Calculations on ZrLaSi (I4/mmm) with r2SCAN+rVV10 yield a conventional cell volume (Z = 4) of 303.2 Å³.